{"formula": "LiSiON", "sg": "Pca2_1", "xc": "DFT-HSE06", "computed band gap [eV]": 7.14}
{"formula": "AlSb2Te2Br4", "sg": "P-1", "xc": "DFT-HSE06", "computed band gap [eV]": 1.20}
{"formula": "La2HfZrO7", "sg": "Cm", "case": "at 5 gigapascals", "xc": "DD-PBE0", "computed band gap [eV]": 4.76}
{"formula": "Pd5In2Ge", "sg": "Pbam", "case": "(100) surface, 11.2 Å film", "xc": "DFT-PBEsol", "computed band gap [eV]": 0.00}
{"formula": "NaAgCdSeS", "sg": "P3m1", "xc": "DFT-HSE06", "computed band gap [eV]": 0.73}
{"formula": "Fe3N", "sg": "C222_1", "xc": "DFT-r2SCAN", "computed band gap [eV]": 0.00}
{"formula": "TlCoVS3", "sg": "P21/m", "xc": "DFT-r2SCAN", "computed band gap [eV]": 0.32}
{"formula": "Ca4ZnTe4S", "sg": "Immm", "xc": "evGW0@r²SCAN", "computed band gap [eV]": 1.99}